Calculated properties

scandium aluminate (Pbcn)
functional: DFT (r2SCAN)
shear modulus: 66 GPa
Young's modulus: 172 GPa
observed: ScAlO3 (perovskite, Pnma): shear modulus = 140 GPa (isotropic aggregate value)

Ti(SO3)2 (P21/c)
functional: r2SCAN+U
shear modulus: 28.7 GPa
Young's modulus: 71.1 GPa
Poisson ratio: 0.24
density: 2.90 g/cm³
hydrostatic bulk modulus: 27.1 GPa
universal anisotropy index: 7.4

SnMoNb2 (P4_2/mmc)
functional: DFT (r2SCAN)
shear modulus: 85.2 GPa
Young's modulus: 222 GPa
Poisson ratio: 0.31
density: 9.32 g/cm³
hydrostatic bulk modulus: 191 GPa
universal anisotropy index: 0.39

ordered GaSe0.5S0.5 (R3m)
functional: DFT (r2SCAN)
shear modulus: 16 GPa
Young's modulus: 39 GPa

Co2YGe2 (I4/mmm)
functional: DFT (r2SCAN)
shear modulus: 73.8 GPa
Young's modulus: 184 GPa
Poisson ratio: 0.25
density: 7.40 g/cm³
hydrostatic bulk modulus: 123 GPa
universal anisotropy index: 0.12

Al2CoY (Cmcm)
functional: DFT-PBEsol
shear modulus: 48 GPa
Young's modulus: 122 GPa

ordered TiFe2Ge0.25Si0.75 (R-3m)
functional: DFT (r2SCAN)
shear modulus: 165 GPa
Young's modulus: 405 GPa
Poisson ratio: 0.23
density: 7.25 g/cm³
hydrostatic bulk modulus: 246 GPa
universal anisotropy index: 0.00

AuMg (Pnma)
functional: DFT (r2SCAN)
shear modulus: 20 GPa
Young's modulus: 55.8 GPa

Pd6MgSb2 (C2/m)
functional: DFT (r2SCAN)
shear modulus: 34.6 GPa
Young's modulus: 95.6 GPa
Poisson ratio: 0.38
density: 10.2 g/cm³
hydrostatic bulk modulus: 133 GPa
universal anisotropy index: 1.2

Sn2SrP2 (P-3m1)
functional: r2SCAN+rVV10
shear modulus: 23.1 GPa
Young's modulus: 56.9 GPa
Poisson ratio: 0.23
density: 4.72 g/cm³
hydrostatic bulk modulus: 32.7 GPa
universal anisotropy index: 0.69

AlW3V2 (C2/m)
functional: DFT (r2SCAN)
shear modulus: 92.2 GPa
Young's modulus: 244 GPa
Poisson ratio: 0.33
density: 12.6 g/cm³
hydrostatic bulk modulus: 233 GPa
universal anisotropy index: 0.19

AlB2-type ZrB2 (P6/mmm)
functional: DFT (r2SCAN)
shear modulus: 239 GPa
Young's modulus: 540 GPa
observed: shear modulus = 221.2 GPa, Young's modulus = 525 GPa (298 K, polycrystal value derived from single-crystal data)

thiospinel Co2ZnS4
functional: DFT (r2SCAN)
shear modulus: 63 GPa
Young's modulus: 160 GPa

CaMgGa (Pmmn)
functional: DFT (r2SCAN)
shear modulus: 25.4 GPa
Young's modulus: 63.1 GPa
Poisson ratio: 0.24
density: 3.02 g/cm³
hydrostatic bulk modulus: 40.3 GPa
universal anisotropy index: 1.9

Mg4Pt2GaSi (P-6m2)
functional: DFT (r2SCAN)
shear modulus: 65.0 GPa
Young's modulus: 161 GPa
Poisson ratio: 0.24
density: 7.03 g/cm³
hydrostatic bulk modulus: 99.0 GPa
universal anisotropy index: 0.24

C5H4O3 (P2_1/c)
functional: r2SCAN+rVV10
shear modulus: 6.7 GPa
Young's modulus: 17.6 GPa
Poisson ratio: 0.31
density: 1.65 g/cm³
hydrostatic bulk modulus: 13.8 GPa
universal anisotropy index: 8.0